Calculated properties

SrCuInSe3 (P21/m) by PET-OMAD-S+D3(BJ) (machine-learned potential) -> volume of the unit cell (Z = 2) 272.4 Å³
lithium hydroselenide (Ama2) by optPBE-vdW -> volume of the unit cell (Z = 4) 223.8 Å³
LiCo2Al4 (P4/mmm) by r2SCAN -> volume of the unit cell (Z = 1) 93.66 Å³, volume per atom 13.38 Å³
Ta2CoIrSn2 (Pm) by r2SCAN -> volume of the unit cell 446.4 Å³, number of formula units Z 4